| Formula | Space group | Method | Result |
|---|---|---|---|
| KPbCrCl6 | P312, No. 149 | r²SCAN+U+rVV10 | centroid of the occupied Cr 3d PDOS (E_VBM = 0) -2.36 eV; 3p orbital population per Cl atom (occupied states) 5.5; centroid of the occupied Cl 3p PDOS (E_VBM = 0) -1.98 eV |
| Cs3KTh2Se6 | C2/m | r²SCAN+rVV10 | centroid of the occupied Th 5f PDOS (E_VBM = 0) -1.00 eV; 4p orbital population per Se atom (occupied states) 4.8; centroid of the occupied Se 4p PDOS (E_VBM = 0) -1.35 eV |
| Rb2Li2NpTe4 | C2/m, No. 12 | r²SCAN+rVV10 | centroid of the occupied Te 5s PDOS (E_VBM = 0) -9.66 eV; 5p orbital population per Te atom (occupied states) 4.8; centroid of the occupied Te 5p PDOS (E_VBM = 0) -1.25 eV |
| K2BiCrSe4 | P2/m, No. 10 | r²SCAN+rVV10 | centroid of the occupied Cr 3d PDOS (E_VBM = 0) -2.15 eV; 4p orbital population per Se atom (occupied states) 4.8; centroid of the occupied Se 4p PDOS (E_VBM = 0) -2.27 eV |
| TlTi2Br6 | C2/m, No. 12 | r²SCAN+U+rVV10 | centroid of the occupied Br 4p PDOS (E_VBM = 0) -3.52 eV |